Computed values

rutile hafnium dioxide, aluminum replacing hafnium (AlHf); r2SCAN with HSE06 band edges; unpaired electron count at charge 0: 1; unpaired electron count at charge -1: 0.00
lithium orthoantimonate (P2/c, monoclinic), nickel replacing lithium (NiLi), 2e site (0, 0.65, 0.25); r2SCAN with HSE06 band edges (remark: further charges may be stable); unpaired electron count at charge +3: 0.00; unpaired electron count at charge +2: 1; unpaired electron count at charge +1: 2; unpaired electron count at charge 0: 1
Ag2BeGeSe4 (I-4, tetragonal), selenium on the germanium site (SeGe); r2SCAN with HSE06 band edges (remark: further charges may be stable); unpaired electron count at charge 0: 0.00; unpaired electron count at charge -1: 1; unpaired electron count at charge -2: 0.00
BaSrZn2O2Se2 (P3m1, trigonal), strontium vacancy (VSr); r2SCAN with HSE06 band edges (remark: further charges may be stable); unpaired electron count at charge +4: 0.00; unpaired electron count at charge -1: 1; unpaired electron count at charge -2: 0.00
CaHfTi2O7 (P-1), Hf on Ca's site, site 2i at 0.25 0.5 0.5; r2SCAN with HSE06 band edges (remark: further charges may be stable); unpaired electron count at charge +2: 0.00; unpaired electron count at charge +1: 1
ordered Mg0.5Zn0.5Se (Pmc21, orthorhombic), selenium on the zinc site (SeZn); r2SCAN+rVV10 with HSE06 band edges (remark: further charges may be stable); unpaired electron count at charge +2: 0.00; unpaired electron count at charge +1: 1; unpaired electron count at charge 0: 0.00; unpaired electron count at charge -2: 0.00
tungsten dioxydichloride (Pmc21, orthorhombic), tungsten self-interstitial (W_i); r2SCAN+rVV10 with HSE06 band edges; unpaired electron count at charge +5: 1; unpaired electron count at charge +4: 2; unpaired electron count at charge +3: 1
BeCN2 (I-42d, tetragonal), copper replacing beryllium (CuBe); r2SCAN with HSE06 band edges; unpaired electron count at charge +1: 2; unpaired electron count at charge 0: 1; unpaired electron count at charge -1: 0.00
stannite copper zinc tin selenide, vanadium replacing tin; r2SCAN with HSE06 band edges; unpaired electron count at charge 0: 1
Ba2DySbO6 (Fm-3m, cubic), antimony vacancy (VSb); r2SCAN with HSE06 band edges; unpaired electron count at charge +3: 2; unpaired electron count at charge +2: 1; unpaired electron count at charge 0: 1; unpaired electron count at charge -1: 0.00; unpaired electron count at charge -4: 1
Mg3TeO6 (R-3), Cl on O's site, site 18f at 0.03 0.2 0.4; r2SCAN with HSE06 band edges; unpaired electron count at charge +1: 0.00; unpaired electron count at charge 0: 1; unpaired electron count at charge -1: 0.00
Al11O15N (P1, triclinic), nitrogen on the oxygen site (NO), Wyckoff position 1a (0.78, 0.74, 0.99); r2SCAN with HSE06 band edges; unpaired electron count at charge +1: 0.00; unpaired electron count at charge 0: 1; unpaired electron count at charge -1: 0.00
orthorhombic yttrium tungstate, oxygen self-interstitial (O_i); r2SCAN with HSE06 band edges; unpaired electron count at charge +1: 1; unpaired electron count at charge 0: 0.00; unpaired electron count at charge -1: 1; unpaired electron count at charge -2: 0.00
Sb2(SO4)3 (P21/c), interstitial Cu; r2SCAN with HSE06 band edges; unpaired electron count at charge +2: 1; unpaired electron count at charge +1: 0.00; unpaired electron count at charge 0: 1; unpaired electron count at charge -1: 0.00
AgCu2TaSe4 (P-42m, tetragonal), selenium vacancy (VSe); r2SCAN+rVV10 with HSE06 band edges; unpaired electron count at charge +1: 1; unpaired electron count at charge 0: 0.00; unpaired electron count at charge -1: 1
GeAt4O12 (P-1, triclinic), germanium on the astatine site (GeAt), 2i position, fractional coordinates 0.01, 0.72, 0.33; r2SCAN with HSE06 band edges; unpaired electron count at charge +1: 0.00; unpaired electron count at charge -1: 0.00; unpaired electron count at charge -2: 1; unpaired electron count at charge -3: 0.00
ordered ZnSe0.5S0.5 (P-4m2, tetragonal), sulfur on the zinc site (SZn); r2SCAN with HSE06 band edges; unpaired electron count at charge +2: 0.00; unpaired electron count at charge +1: 1; unpaired electron count at charge 0: 0.00; unpaired electron count at charge -1: 1; unpaired electron count at charge -2: 0.00
Mg2Ti3O8 (P63mc), Mn on Mg's site, site 2b at 1/3 2/3 0.39; r2SCAN with HSE06 band edges; unpaired electron count at charge +4: 1; unpaired electron count at charge +2: 3; unpaired electron count at charge +1: 4; unpaired electron count at charge 0: 5
Bi2TeS2 (R3m, rhombohedral), sulfur on the bismuth site (SBi), Wyckoff position 3a (0, 0, 0); r2SCAN+rVV10 with HSE06 band edges; unpaired electron count at charge +1: 0.00; unpaired electron count at charge 0: 1; unpaired electron count at charge -1: 0.00
C11H16Cl3N5Pd (P-1, triclinic), oxygen replacing chlorine (OCl), 2i position, fractional coordinates 0.05, 0.89, 0.79; r2SCAN+rVV10 with HSE06 band edges; unpaired electron count at charge 0: 1; unpaired electron count at charge -1: 0.00
Sc2SeS2 (Immm), Zr on Sc's site; r2SCAN with HSE06 band edges; unpaired electron count at charge +1: 0.00; unpaired electron count at charge 0: 1
ZnInAlO4 (Cmcm), Li on Zn's site; r2SCAN with HSE06 band edges (remark: further charges may be stable); unpaired electron count at charge 0: 1; unpaired electron count at charge -1: 0.00
Ag3TaS4 (P-43m, cubic), nickel replacing tantalum (NiTa); r2SCAN+rVV10 with HSE06 band edges (remark: further charges may be stable); unpaired electron count at charge +1: 0.00; unpaired electron count at charge -1: 2; unpaired electron count at charge -3: 2
ordoñezite (zinc antimonate), lithium replacing zinc (LiZn); r2SCAN with HSE06 band edges (remark: further charges may be stable); unpaired electron count at charge 0: 1; unpaired electron count at charge -1: 0.00
Sr2ScGaS5 (Cmc21, orthorhombic), gallium vacancy (VGa); r2SCAN with HSE06 band edges; unpaired electron count at charge +3: 0.00; unpaired electron count at charge +2: 1; unpaired electron count at charge +1: 0.00; unpaired electron count at charge -1: 0.00; unpaired electron count at charge -2: 1; unpaired electron count at charge -3: 0.00
BaLa2Sc2O7 (P42/mnm, tetragonal), lanthanum on the scandium site (LaSc); r2SCAN with HSE06 band edges; unpaired electron count at charge +2: 0.00; unpaired electron count at charge +1: 1; unpaired electron count at charge 0: 0.00
Cu2In2SeS3 (C2, monoclinic), chromium replacing copper (CrCu); r2SCAN with HSE06 band edges; unpaired electron count at charge +1: 4; unpaired electron count at charge 0: 5
TiSnO4 (Cmmm), Sn vacancy; r2SCAN with HSE06 band edges (remark: By its imaginary polar vibration the perfect crystal would distort at 0 K, and these numbers are for the undistorted form); unpaired electron count at charge +2: 0.00; unpaired electron count at charge +1: 1; unpaired electron count at charge -1: 1; unpaired electron count at charge -2: 0.00; unpaired electron count at charge -4: 0.00
carbon (Fd-3m, cubic), substitutional cerium impurity (CeC); r2SCAN with HSE06 band edges; unpaired electron count at charge +2: 0.00; unpaired electron count at charge +1: 1; unpaired electron count at charge 0: 0.00; unpaired electron count at charge -1: 1
CsSnSe3 (P-1, triclinic), chlorine replacing selenium (ClSe), 2i position, fractional coordinates 0.34, 0.21, 0.95; r2SCAN+rVV10 with HSE06 band edges; unpaired electron count at charge +1: 0.00; unpaired electron count at charge 0: 1; unpaired electron count at charge -1: 0.00
orthorhombic antiperovskite Ca3AsN, lanthanum replacing calcium (LaCa), 4c (0.01, 0.25, 0.04); r2SCAN with HSE06 band edges (remark: further charges may be stable); unpaired electron count at charge +1: 0.00; unpaired electron count at charge 0: 1
SrCaSn (Pnma), Mn on Ca's site; r2SCAN with HSE06 band edges; unpaired electron count at charge 0: 5